When InAl3Ga2N6 (Cm) (+1.5% biaxial strain in the (001) plane) is calculated with DFT (r2SCAN), the longest center-to-vertex distance in the In coordination polyhedron is 2.190 Å and the ε$_{zz}$ (z normal to the (001) plane) is -0.829 %.
When the indium gallium nitride InGa$_2$N$_3$ (Imm2) (+2% (100) biaxial strain) is calculated with DFT-PBEsol, the longest center-to-vertex distance in the In coordination polyhedron is 2.183 Å and the ε$_{zz}$ (z normal to the (100) plane) is -1.167 %.